Simulation summary

HSE06 gives MoLuO4 (C2/c, monoclinic) (temperature: 300) a relative weight of the four-phonon channel in the scattering of phonons that carry heat, from HSE06-based Boltzmann transport at 300 K of 5.0 % and a Λ_50 at 300 K (phonon BTE, HSE06) of 32.2 nm.
HSE06 gives NiCu2SiO5 (C2/m, monoclinic) (temperature: 300) a relative weight of the four-phonon channel in the scattering of phonons that carry heat, from HSE06-based Boltzmann transport at 300 K of 15.4 % and a Λ_50 at 300 K (phonon BTE, HSE06) of 50.8 nm.